Simulation summary

palladium(II) selenide (space group P42/mmc); DFT-PBEsol; unit-cell volume: 85.98 Å³; number of formula units Z: 2; volume per atom: 21.50 Å³
Ta2V (space group I4/mmm); PET-MAD-S 1.6 (machine-learned potential); unit cell volume: 100.0 Å³; number of formula units Z: 2
PtNi3Si4 (space group Pm); SevenNet-0 (machine-learned potential); cell volume: 103.9 Å³; number of atoms in the cell: 8
Ca2Zn6Al (space group P-3m1); DFT-r2SCAN; volume of the unit cell (Z = 1): 166.2 Å³
ε-hafnium dihydride (space group I4/mmm); DFT-r2SCAN; unit cell volume (6 atoms): 51.66 Å³
vanadyl molybdate (space group I4mm); optB88-vdW; unit cell volume: 232.9 Å³; number of formula units Z: 2
Mg2P4SiSn (space group I-4); r²SCAN+rVV10; unit cell volume: 363.6 Å³; number of atoms in the cell: 16; volume per atom: 22.72 Å³
GaO12Ti4V (space group Cmm2); r²SCAN+rVV10; unit-cell volume (36 atoms): 365.4 Å³; volume per atom: 10.15 Å³
full-Heusler Na2SbTl; r²SCAN+rVV10; conventional cell volume (16 atoms): 419.7 Å³
CaIn2Mg (space group Fm-3m); DFT-r2SCAN; cell volume V: 402.7 Å³; number of formula units Z: 4; volume per atom: 25.17 Å³
Ba3Cl2Si (space group Immm); PET-OMAD-S+D3(BJ) (machine-learned potential); cell volume (12 atoms): 389.9 Å³
Ag4NiPa (space group Cmcm); DFT-r2SCAN; volume of the conventional unit cell: 2532 Å³; number of formula units Z: 24; volume per atom: 17.58 Å³
SSnTe (space group C2/m); DFT (LDA); unit cell volume: 323.1 Å³; number of atoms in the cell: 12; volume per atom: 26.93 Å³
BaBi4CaZn2 (space group Imma); PET-OMAD-S (machine-learned potential); unit-cell volume (32 atoms): 913.9 Å³; volume per atom: 28.56 Å³
AlBP2 (space group P-4m2); DFT-PBE; unit cell volume (Z = 1): 64.28 Å³; volume per atom: 16.07 Å³
transjordanite (dinickel phosphide); BLYP; volume of the unit cell (9 atoms): 107.3 Å³
Cr6Ga2GeCN2 (space group R-3m); DFT-r2SCAN; unit cell volume (hexagonal axes, 36 atoms): 433.4 Å³; volume per atom: 12.04 Å³
silicon carbide (space group Ama2); HISS; cell volume (16 atoms): 173.7 Å³
Bi3Ca5 (space group P63/mcm); r²SCAN+rVV10; volume of the conventional unit cell: 512.2 Å³; number of formula units Z: 2; volume per atom: 32.01 Å³
Al2CoSe4 (space group P21/c); r²SCAN+rVV10; unit cell volume (Z = 4): 632.0 Å³
CaCu5-type LaNi5 (space group P6/mmm); DFT-r2SCAN; volume of the unit cell: 83.88 Å³; number of formula units Z: 1; volume per atom: 13.98 Å³
1T-SnSe2 (space group P-3m1); DFT (LDA); unit cell volume: 73.57 Å³; number of formula units Z: 1; volume per atom: 24.52 Å³
BiLuO3 (space group Pnma); DFT-r2SCAN; volume of the conventional unit cell: 288.0 Å³; number of formula units Z: 4
MgNi4O12Tl4 (space group P1); r²SCAN+U; conventional cell volume: 246.8 Å³; number of atoms in the cell: 21
Ba2GaO6Sb (space group P4/mmm); DFT-PBE; volume of the conventional unit cell (10 atoms): 137.6 Å³
BaBi2Cd (space group I4/mmm); r²SCAN+rVV10; unit-cell volume (16 atoms): 534.9 Å³
antiperovskite Ti3InC (space group Pm-3m); revPBE; volume of the conventional unit cell: 77.91 Å³; number of atoms in the cell: 5
B60Ba9O20 (space group C2); DFT-r2SCAN; cell volume V: 1776 Å³; number of formula units Z: 2
AlGaInP3 (space group P3m1); DFT-PBE; cell volume V (Z = 1): 135.8 Å³
AgCl6CsInK (space group P42/mmc); PET-MAD-S 1.6 (machine-learned potential); volume of the conventional unit cell: 569.4 Å³; number of formula units Z: 2; volume per atom: 28.47 Å³
RuPd3Ge4 (space group Pm); PET-MAD-S 1.6 (machine-learned potential); cell volume: 126.4 Å³; number of formula units Z: 1; volume per atom: 15.79 Å³
GeSiO4 (space group I41md); DFT-r2SCAN; conventional cell volume (24 atoms): 205.0 Å³